{"compound": "monoclinic Ca3Ga2N4", "space_group": "C2/c, No. 15", "method": "r²SCAN+rVV10", "net magnetic moment [μB/formula unit]": 0.00}
{"compound": "monoclinic CuMnV2Te7", "space_group": "C2, No. 5", "method": "DFT (PBE)", "remark": "another spin order may be lower", "magnetic moment [μB per formula unit]": 4.48}